Calculations on nickel(II) metavanadate (NiV$_2$O$_6$) (space group P4$_2$/mnm) with r²SCAN+U (remark: has imaginary modes) yield a most imaginary phonon frequency of -344 cm⁻¹, a high-frequency edge of the phonon DOS of 845 cm⁻¹ and a highest LO phonon frequency at Γ of 845 cm⁻¹.